Simulation summary

Ba3Al3As5 (space group R-3c), native Al interstitial
functional: HSE
transition level above valence band (+3/+2): 0.53 eV
transition level below conduction band (+3/+2): 1.42 eV
transition level above valence band (+2/+1): 0.55 eV
transition level below conduction band (+2/+1): 1.40 eV
transition level above valence band (+1/0): 1.43 eV
transition level below conduction band (+1/0): 0.52 eV

LiScO2 (lithium scandate) (space group I41/amd), O-site vacancy
functional: HSE
remark: further charges may be stable
transition level above valence band (+2/+1): 3.32 eV
transition level below conduction band (+2/+1): 2.43 eV
transition level above valence band (+1/0): 4.26 eV
transition level below conduction band (+1/0): 1.50 eV

K2MgH4 (space group I4/mmm), Cu substitutional on Mg
functional: HSE
remark: further charges may be stable
transition level above valence band (0/-1): 2.70 eV
transition level below conduction band (0/-1): 1.81 eV

MgCN2 (space group R-3m), Al on Mg's site
functional: HSE
transition level above valence band (+1/-1): 3.59 eV
transition level below conduction band (+1/-1): 1.49 eV
transition level above valence band (-1/-2): 4.82 eV
transition level below conduction band (-1/-2): 0.26 eV

BaMg2P2 (space group P-3m1), S substitutional on P
functional: r²SCAN+rVV10 with HSE06 band edges
transition level above valence band (+1/0): 1.76 eV
transition level below conduction band (+1/0): 0.03 eV

hexagonal tungsten disilicide, Ga substitutional on Si
functional: DD-RSH-CAM
transition level above valence band (0/-1): 0.00 eV
transition level below conduction band (0/-1): 0.26 eV

diamond-cubic Ge (space group Fd-3m), Al on Ge's site
functional: HSE
transition level above valence band (0/-1): 0.01 eV
transition level below conduction band (0/-1): 0.75 eV
measured: Ge (Fd-3m): defect level above the valence band = 11.15 meV (for Al, substitutional acceptor, photoconductivity), defect level above the valence band = 0.01 eV (for Al, acceptor, substitutional)

Ag2Al2Te3S (space group C2), F substitutional on Te, site 2a at 0 0.7 0
functional: HSE
transition level above valence band (+1/-1): 1.36 eV
transition level below conduction band (+1/-1): 0.79 eV

Ca2Hf7O16 (space group R-3), O-site vacancy, site 6c at 0 0 0.43
functional: DD-RSH-CAM
transition level above valence band (+2/0): 5.08 eV
transition level below conduction band (+2/0): 2.02 eV

Sn5(BF4)F9 (space group P21/c), H interstitial defect
functional: DD-RSH-CAM
transition level above valence band (+1/-1): 3.83 eV
transition level below conduction band (+1/-1): 2.65 eV

Cu2HfTe2Se (space group C2/m), H interstitial defect
functional: r²SCAN with HSE06 band edges
transition level above valence band (+1/0): 0.19 eV
transition level below conduction band (+1/0): 0.70 eV
transition level above valence band (0/-1): 0.38 eV
transition level below conduction band (0/-1): 0.51 eV

Mg2ZnO3 (space group Cmc21), Li substitutional on Mg
functional: HSE
remark: further charges may be stable
transition level above valence band (0/-1): 0.92 eV
transition level below conduction band (0/-1): 3.38 eV

Be2Si2As3P (space group C2), O substitutional on P
functional: HSE
transition level above valence band (+1/0): 0.57 eV
transition level below conduction band (+1/0): 1.03 eV
transition level above valence band (0/-1): 1.10 eV
transition level below conduction band (0/-1): 0.50 eV

HfOS (hafnium oxysulfide) (space group P213), Nb substitutional on Hf
functional: r²SCAN with HSE06 band edges
transition level above valence band (+1/0): 2.13 eV
transition level below conduction band (+1/0): 1.88 eV
transition level above valence band (0/-1): 2.59 eV
transition level below conduction band (0/-1): 1.42 eV

BaZrO3 (barium zirconate) (space group R-3c), F substitutional on O
functional: HSE
remark: further charges may be stable
transition level above valence band (+1/0): 4.70 eV
transition level below conduction band (+1/0): 0.00 eV

K2Au2SnS4 (space group P-1), K vacancy, site 2i at 0.03 0.26 0.08
functional: DD-RSH-CAM
remark: further charges may be stable
transition level above valence band (0/-1): 0.73 eV
transition level below conduction band (0/-1): 2.74 eV

Y2MoO3(SeO3)3 (space group P-1), Mo-on-Y antisite, site 2i at 0.2 0.18 0.17
functional: r²SCAN with HSE06 band edges
transition level above valence band (0/-1): 3.29 eV
transition level below conduction band (0/-1): 0.89 eV
transition level above valence band (-1/-2): 4.01 eV

In2Te2Se (space group Cc), Se on In's site, site 4a at 0.05 0.26 0.51
functional: DD-RSH-CAM
transition level above valence band (+2/+1): 0.32 eV
transition level below conduction band (+2/+1): 1.62 eV
transition level above valence band (+1/0): 0.55 eV
transition level below conduction band (+1/0): 1.40 eV
transition level above valence band (0/-1): 0.81 eV
transition level below conduction band (0/-1): 1.13 eV

monoclinic zirconia (space group P21/c), C substitutional on O neighboring a Ca substitutional on Zr
functional: r²SCAN
remark: the host may rearrange around C_O–Ca_Zr(+2); the host may rearrange around C_O–Ca_Zr(+1)
transition level above valence band (+2/+1): 2.38 eV

Sr3TeS2 (space group Immm), Te on S's site
functional: r²SCAN+rVV10 with HSE06 band edges
transition level above valence band (+1/0): 0.01 eV
transition level below conduction band (+1/0): 2.64 eV

Cu2MgSiSeS3 (space group Cm), Si vacancy
functional: HSE
transition level above valence band (+2/+1): 0.47 eV
transition level below conduction band (+2/+1): 2.21 eV
transition level above valence band (-1/-2): 1.38 eV
transition level below conduction band (-1/-2): 1.30 eV
transition level above valence band (-2/-3): 1.91 eV
transition level below conduction band (-2/-3): 0.78 eV

CsK2Ho(PO4)2 (space group P-3m1), Mg on Ho's site
functional: HSE
remark: further charges may be stable; 4f levels left out
transition level above valence band (0/-1): 0.81 eV
transition level below conduction band (0/-1): 5.99 eV

Li5TlO4 (space group P42/nmc), Tl-on-Li antisite, site 8f at 0.12 0.88 0.25
functional: r²SCAN with HSE06 band edges
remark: further charges may be stable
transition level above valence band (+2/+1): 2.11 eV
transition level below conduction band (+2/+1): 1.19 eV
transition level above valence band (+1/0): 2.34 eV
transition level below conduction band (+1/0): 0.96 eV

K2Ag4S3 (space group C2/m), S vacancy, site 4i at 0.03 0 0.78
functional: r²SCAN with HSE06 band edges
remark: further charges may be stable
transition level above valence band (+2/0): 0.31 eV
transition level below conduction band (+2/0): 0.57 eV

Sr4BiI5 (space group C2/m), interstitial Bi
functional: HSE
transition level above valence band (+2/+1): 0.48 eV
transition level below conduction band (+2/+1): 1.51 eV
transition level above valence band (+1/-1): 0.69 eV
transition level below conduction band (+1/-1): 1.29 eV
transition level above valence band (-1/-3): 1.84 eV
transition level below conduction band (-1/-3): 0.15 eV

ZnBeTe2 (space group Pmn21), Zn on Te's site, site 2a at 0 0.86 0.23
functional: DD-RSH-CAM
transition level above valence band (-1/-2): 2.07 eV
transition level below conduction band (-1/-2): 0.80 eV

Zn7P10 (space group Fdd2), Zn-site vacancy, site 16b at 0.11 0.29 0.67
functional: r²SCAN with HSE06 band edges
remark: further charges may be stable
transition level above valence band (-1/-2): 0.90 eV
transition level below conduction band (-1/-2): 1.21 eV

ordered Hf0.5Ti0.5O2 (space group P-1), Nb substitutional on Hf
functional: DD-RSH-CAM
transition level above valence band (+1/0): 4.16 eV
transition level below conduction band (+1/0): 1.90 eV
transition level above valence band (0/-1): 4.78 eV
transition level below conduction band (0/-1): 1.28 eV

LiTa3O8 (space group C2/c), native O interstitial
functional: HSE
transition level above valence band (+3/+2): 0.57 eV
transition level below conduction band (+3/+2): 4.37 eV
transition level above valence band (+2/+1): 1.38 eV
transition level below conduction band (+2/+1): 3.56 eV
transition level above valence band (+1/0): 1.86 eV
transition level below conduction band (+1/0): 3.08 eV

β-silicon nitride, Pd substitutional on Si
functional: HSE
transition level above valence band (+1/0): 0.38 eV
transition level below conduction band (+1/0): 5.38 eV
transition level above valence band (0/-1): 1.54 eV
transition level below conduction band (0/-1): 4.23 eV
transition level above valence band (-1/-2): 2.66 eV
transition level below conduction band (-1/-2): 3.11 eV

tetragonal bismuth oxychloride, Cl-on-O antisite
functional: r²SCAN+rVV10 with HSE06 band edges
transition level above valence band (+1/0): 3.58 eV
transition level below conduction band (+1/0): 0.00 eV

Rb2GeS3 (space group C2/m), P substitutional on S, site 4g at 0 0.26 0
functional: r²SCAN+rVV10 with HSE06 band edges
transition level above valence band (+1/0): 1.23 eV
transition level below conduction band (+1/0): 2.16 eV
transition level above valence band (0/-1): 1.75 eV
transition level below conduction band (0/-1): 1.65 eV